Formula  Space group  Case  Theory  Remark  Result
ordered Rb0.75K0.25I  Cmmm  -3% (001) biaxial strain, out-of-plane dimension fixed  r2SCAN  without LO-TO splitting  ω_max(Γ) 118 1/cm
ordered Ge0.5Si4.5C  Pmm2  +2.4% uniaxial deformation along [100]  PET-MAD-S 1.6 (machine-learned potential)  -  E(ε) − E(0) 4.204 meV/atom; uniaxial stress σ (positive in tension) 3.649 GPa
Hf5Ni2Pt  Ibam  -  r2SCAN  -  reflectance at a wavelength of 450 nm 48 %; reflectance at a wavelength of 550 nm 53 %; reflectance at a wavelength of 633 nm 58 %; reflectance at a wavelength of 650 nm 58 %
Sb3SBr7  Cm  -  r2SCAN+rVV10  -  calculated direct gap E_g^dir 2.30 eV; calculated E_g (with SOC) 1.96 eV
AuSCl  P-1  -  rev-vdW-DF2  -  mean atomic volume 24.1 A^3/atom
beta-Li2TiO3  C2/c  holes  r2SCAN+SOC  -  maximum PF/τ at 300 K 22 ×10¹⁰ W/(m K² s); maximum PF/τ at 600 K 45 ×10¹⁰ W/(m K² s); maximum PF/τ at 900 K 55 ×10¹⁰ W/(m K² s)
Si-Y-O-N glass (cation ratio Si:Y = 59:41, N/(N+O) = 0.08)  -  -  a learned potential  -  mass density (ρ) 3.609 g/cm3; number of atoms per unit volume 73.728 atoms/nm³; cation coordination number (average) 5.059
MoSeS  R3m  -  r2SCAN+rVV10  -  lattice strain on going from bulk to free-standing monolayer 0.0 %; interlayer distance in the bulk crystal 6.34 angstrom; minimum interatomic separation between neighbouring layers 3.64 angstrom
MgNiAl3  Pnma  -  r2SCAN  -  average atomic basin volume of magnesium from Bader analysis 7.2 Å3; average atomic basin volume of nickel from Bader analysis 31.0 Å3; average atomic basin volume of aluminum from Bader analysis 14.3 Å3
LuYS3  Cmcm  -  r2SCAN  -  electron DOS mass m_de 0.60 m0; N_C (300 K) 1.2e+19 cm⁻³; splitting between the lowest and second-lowest conduction bands 0.76 eV; effective mass of a hole (m*_h) 0.71 m0; hole DOS mass m_dh 0.87 m0; N_v at 300 K 2e+19 cm⁻³
SrAl2O4  C2  -  r2SCAN  -  energy above the ground-state hull 15 meV/atom; cohesive energy per atom 6.21 eV per atom; calculated density 3.54 g/cm3
ordered PbSn0.5Si0.5As2  I-42m  -  MS2  -  density of states within about 0.2 eV of the Fermi energy 0.377 states/eV per atom
HfAg2Zn3  P4/mmm  -  r2SCAN  -  N(E_F) with SOC 0.37 per eV per atom
Ag2Mn(BO3)2  R-3  -  r2SCAN+U  -  calculated electronic band gap 1.60 eV
ordered ZnSe0.25S0.75  P-43m  -  r2SCAN  -  average static dielectric constant 8.8; mean energy ⟨ħω⟩ of the polar phonon modes 40 meV; average phonon energy 25 meV
CuAu5  C2/m  -  r2SCAN  -  ρλ figure of merit along the worst transport axis 10.1 ×10⁻¹⁶ Ω m²
Pd6In5Sn  Cmmm  -  r2SCAN  -  mean atoms-in-molecules (AIM) charge on Pd -0.59 e; mean atoms-in-molecules (AIM) charge on In 0.61 e; mean atoms-in-molecules (AIM) charge on Sn 0.51 e
MoTe4Br  P-1  -  r2SCAN+rVV10 shifted to the HSE06 gap  -  refractive index at 589 nm in a direction 23° from the b axis 3.80; principal refractive index at 589 nm (3° from a) 4.17; n (λ = 589 nm, E at 47° to c) 4.81
Mg30CoAlO32  P4/mmm  -  r2SCAN+U shifted to the HSE06 gap  -  calculated onset–gap separation (E_onset − E_gap) 3.28 eV; direct absorption onset at α = 10 μm⁻¹ 6.37 eV; α at 589 nm (direct transitions only) 0.00 per μm; photovoltaic efficiency limit of a 0.5 μm film from direct optical transitions 0.0 %
Al4NAs3  Pmm2  lattice parameters set to Ga4NAs3 values  HSE03  -  calculated electronic band gap 0.00 eV
Pb3ZrTi2O9  Pmm2  -  r2SCAN  -  piezoelectric stress coefficient e_33 maximized over crystal orientation 6.15 C m⁻²; highest longitudinal piezoelectric charge constant d 95.1 pC/N; maximum shear piezoelectric coefficient d 207 pC/N; absolute value of the hydrostatic piezoelectric charge coefficient 46.5 pC/N; max. longitudinal piezo voltage constant g 216 mV m/N; maximum piezoelectric coupling k² for the thickness mode 44.3 %
(10-10) Mg3RhAg2 surface  P-3m1  3.9 Å thick film  MACE-MPA-0 (machine-learned potential)  -  E_surf 0.95 J/m²
Rb5Fe3O6  I-42d  -  r2SCAN+U  -  electron DOS mass m_de 0.51 m0; N_C (300 K) 9.2e+18 cm⁻³; CB1–CB2 separation within the CBM spin channel 0.25 eV; opposite-spin CB edge relative to the overall CB minimum 0.45 eV; effective mass of a hole (m*_h) 9.4 m0; hole DOS mass m_dh 8.4 m0
Ti4GaGe7  I-4m2  -  r2SCAN  -  ρλ figure of merit along the worst transport axis 87.0 ×10⁻¹⁶ Ω m²